DFT results

Calculations on trigonal Rb3Tl2Br9 (space group P-3m1) with r2SCAN+rVV10 shifted to the HSE06 gap yield a computed onset energy in excess of the band gap E_g of 0.31 eV, a direct optical absorption onset E_onset at 10 μm⁻¹ of 2.68 eV, a direct contribution to the absorption coefficient at 589 nm of 9.0 per μm and an ideal solar cell efficiency for a 0.5 μm thick absorber with direct absorption only of 22.1 %.